Calculated properties

Q: What does r²SCAN give for Sr2Pb2DyCu3O8 in P4/mmm?
A: The net non-4f magnetic moment is 0.00 μB per formula unit.

Q: What does r²SCAN give for Pm2NpN4 in Pbam?
A: The net non-4f magnetic moment is 0.00 μB per formula unit.